Calculated properties

Ta-Co compound TaCo (Pm-3m) by MS2 (remark: not the ground state) -> cell volume V 28.51 Å³, number of formula units Z 1, volume per atom 14.26 Å³
SrH2PbO2Br2 (Cm) by MACE-MPA-0+D3(BJ) (machine-learned potential) -> conventional cell volume (16 atoms) 309.4 Å³
Y4Bi3PS4 (I-42m) by PBEsol -> unit cell volume 554.8 Å³, number of atoms in the cell 24
rutile ZnF2 (P42/mnm) by SevenNet-0 (machine-learned potential) -> volume of the unit cell (6 atoms) 73.38 Å³
Mg-Sc-Ru compound MgSc2Ru (P4/mmm) by vdW-DF3-opt2 -> unit-cell volume (Z = 1) 79.25 Å³
silver manganese iron oxide AgMnFeO4 (P2/c) by r2SCAN+U -> volume of the conventional unit cell 185.1 Å³, number of formula units Z 2
lithium nitride LiN (Immm) by r2SCAN -> volume of the unit cell (16 atoms) 137.4 Å³
C11H9F3N2O3 (P-1) by r2SCAN+rVV10 -> conventional cell volume 543.8 Å³, number of atoms in the cell 56
Sc-Co-Pt-Pd compound Sc4CoPt2Pd (R-3m) by PBEsol -> cell volume (hexagonal axes, Z = 3) 400.9 Å³
zirconium niobium tin germanide Zr4Nb4Sn3Ge (Amm2) by PBEsol -> cell volume 481.1 Å³, number of formula units Z 2
ruthenium nickel silicide RuNiSi4 (P4/mmm) by PBE -> cell volume 85.54 Å³, number of formula units Z 1, volume per atom 14.26 Å³
Ca2SnGeTe4 (R-3m) by r2SCAN -> volume of the conventional unit cell (hexagonal axes) 754.1 Å³, number of atoms in the cell 24
ordered Sn0.25Si0.75 (P-4m2) by GFN1-xTB (tight binding) -> cell volume V (4 atoms) 96.40 Å³
indium telluride InTe (C2/m) by PBE+D3(BJ) -> unit-cell volume 244.1 Å³, number of atoms in the cell 8
Nb-Mo-Ru compound Nb2MoRu (P4/mmm) by r2SCAN -> volume of the conventional unit cell (4 atoms) 64.83 Å³, volume per atom 16.21 Å³
Rb5AgO2Se (P4/mmm) by PBEsol -> conventional cell volume 286.2 Å³, number of formula units Z 1
MnFe5Ni2 (P42/mmc) by r2SCAN -> conventional cell volume 189.7 Å³, number of formula units Z 2, volume per atom 11.86 Å³
tantalum rhodium silicide TaRhSi (Pnma) by r2SCAN+rVV10 -> conventional cell volume 172.7 Å³, number of atoms in the cell 12
Bi3InS6 (P21/m) by optB86b-vdW -> cell volume V (Z = 2) 487.2 Å³
CdHg2SSe2 (Cmc21) by Stillinger-Weber (force field) -> unit cell volume (Z = 4) 647.3 Å³
Mg-Zr compound MgZr3 (Pmmn) by LDA -> cell volume V 169.1 Å³, number of formula units Z 2, volume per atom 21.13 Å³
niobium chromium aluminum boride Nb3CrAl2B2 (P3m1) by PBEsol -> volume of the unit cell (8 atoms) 112.9 Å³
MgZrAuPd (F-43m) by r2SCAN+SOC -> volume of the unit cell (16 atoms) 287.3 Å³
RbBe4As2P (C2/m) by PBEsol -> cell volume V 269.4 Å³, number of atoms in the cell 16